Simulation summary

r2SCAN with spin–orbit coupling predicts that electrons in Li2ZnGeS4 (Pc) has a Seebeck coefficient S at T = 300 K and doping concentration 1e+18 cm⁻³ of -650 μV K⁻¹, a Seebeck coefficient S at T = 300 K and doping concentration 1e+19 cm⁻³ of -452 μV K⁻¹, a Seebeck coefficient S at T = 300 K and doping concentration 1e+20 cm⁻³ of -256 μV K⁻¹ and a Seebeck coefficient S at T = 300 K and doping concentration 1e+21 cm⁻³ of -74 μV K⁻¹.
r2SCAN+rVV10 predicts that Fr2KGaCl6 (Fm-3m, #225) has an average partial charge on francium by Bader partitioning of 0.89 e, an average partial charge on potassium by Bader partitioning of 0.84 e, an average partial charge on gallium by Bader partitioning of 1.72 e and an average partial charge on chlorine by Bader partitioning of -0.72 e.